Compound	Symmetry	Functional	Result
Cs2PbGeCl6	Fm-3m	GGA-PBE	unit cell volume (Z = 4) 1346 Å³
NiAu2	I4/mmm	EAM (force field)	unit cell volume (6 atoms) 90.30 Å³